Calculated properties

La2CoCu3Ge4 [No. 115] by DFT (r2SCAN) → unit cell volume 180.1 Å³, number of atoms in the cell 10
tetragonal chalcocite (Cu2S) by DFT (r2SCAN) → volume of the conventional unit cell 174.7 Å³, number of atoms in the cell 12
Pd2CuIn3 [No. 123] by DFT (r2SCAN) → cell volume V (6 atoms) 103.3 Å³
ZrTa2O7 [No. 14] by r2SCAN+rVV10 → cell volume 472.0 Å³, number of formula units Z 4
YCoAl4 [No. 63] by DFT (r2SCAN) → unit cell volume (Z = 4) 408.0 Å³, volume per atom 17.00 Å³
3R-WS2 by rVV10 → unit cell volume (hexagonal axes) 167.1 Å³, number of atoms in the cell 9
Sn2TiNbO6 [No. 123] by DFT-PBE → volume of the unit cell (Z = 1) 129.1 Å³, volume per atom 12.91 Å³
Ta2W3CN4 [P3m1] by PET-OMat-S (machine-learned potential) → cell volume 106.8 Å³, number of atoms in the cell 10
NiPt2Pd3Si3 [No. 38] by DFT-PBEsol → unit cell volume (Z = 2) 243.8 Å³, volume per atom 13.54 Å³
ordered In0.25Ga0.25Sc0.5N [No. 156] by DFT (r2SCAN) → volume of the unit cell 111.3 Å³, number of atoms in the cell 8
TiW3 [Immm] by DFT (r2SCAN) → cell volume V (8 atoms) 126.5 Å³
Li4MgZr15N20 [No. 83] by DFT (r2SCAN) → unit-cell volume 460.0 Å³, number of atoms in the cell 40